Gd3WO6Cl3 (#176) by DFT-r2SCAN → volume 14.7 Å³/atom
PbCdSn2Se4 (#47) by DFT-PBEsol → volume 25.8 Å³/atom
BeSe (P4/nmm), -1% uniaxial strain along [100] by rVV10 → volume 18.8 Å³/atom
TiIrPdCu (#216) by DFT-PBEsol → volume 13.7 Å³/atom
Ac2TiVS6 (#14) by DFT-r2SCAN → volume 22.1 Å³/atom
BiCmO3 (#12) by DFT-r2SCAN → volume 15.7 Å³/atom
NaCa2NpO6 (#146) by DFT-r2SCAN → volume 14.4 Å³/atom
Ba6Cu2Sn7 (#12) by DFT-r2SCAN → volume 33.6 Å³/atom